Computed values

| Formula | Symmetry | System | Theory | Calculated energy band gap [eV] |
|---|---|---|---|---|
| Ga₄GeSb₂Se | I4̄2m | - | GW (G0W0 from r²SCAN) | 0.7 |
| ordered Hf₀.₅Ti₀.₅F₃ | Fm3̄m | - | WC | 0.0 |
| Br₈Cu₂KMo | P1̄ | - | HSE06 | 1.3 |
| F₆MgRbZn | Imma | - | HSE06 | 0.4 |
| Ca₁₂Cu₆Mg | Im3̄ | - | r2SCAN | 0.0 |
| Y2Ge2O7 | C2/m | - | evGW0@r²SCAN | 6.8 |
| Bi₃InSe₈Sn₂ | C2/m | - | HSE06 | 0.7 |
| Mg9N2Te6 | Fm-3m | - | r²SCAN+rVV10 | 1.8 |
| Na₄P₂Ra | R3̄m | - | optB88-vdW | 0.7 |
| Cs2TlUCl8 | P2/m | - | HSE06 | 1.5 |
| Sr3Fe2O5Br2 | I4/mmm | - | HSE06 | 3.7 |
| Mn₄NbV | F4̄3m | - | r2SCAN | 0.0 |
| Rh₂Ru | Immm | - | HSE06 | 0.0 |
| alpha-CoI₂ | P3̄m1 | - | PBE+U | 1.8 |
| Cl₄Pb | I4̄2m | under 1.5 GPa | rVV10 | 0.9 |
| Hg₃Mg₂S₄Se | R3m | - | N12-SX | 1.0 |